Computed values

Q: What does r2SCAN+U give for H$_6$K$_2$MnO$_6$ (R$\bar{3}$, No. 148)?
A: The quadrupole coupling size (Mn) is 5.12 MHz, the highest NQR line (Mn) is 1.54 MHz, the field gradient Vzz (O) is -10.8 ×10²¹ V/m², the field gradient's asymmetry (O) is 0.98, the quadrupole coupling size (O) is 6.69 MHz and the highest NQR line (O) is 1.78 MHz.

Q: What does r²SCAN give for intermetallic Pr$_3$Ni (Pnma, No. 62)?
A: The bulk modulus is 38 GPa.

Task: estimate the r2SCAN+rVV10 result for Cs2HgOH (P21/m).
Answer: plasma frequency 2.52 eV, rms Fermi velocity 4.14 ×10⁵ m/s, resistivity times mean free path 33.7 ×10⁻¹⁶ Ω m², lowest plasma frequency 0.95 eV, highest plasma frequency 3.72 eV and resistivity times mean free path along best axis 15.8 ×10⁻¹⁶ Ω m²

Task: estimate the r2SCAN with HSE06 band edges result for Si on N's site in Be2PN3 (Cmc21) (site 4a at 0 0.35 0.86) (remark: further charges may be stable).
Answer: unpaired electrons (charge +3) 0.00, unpaired electrons (charge +1) 0.00, unpaired electrons (charge 0) 1 and unpaired electrons (charge -1) 0.00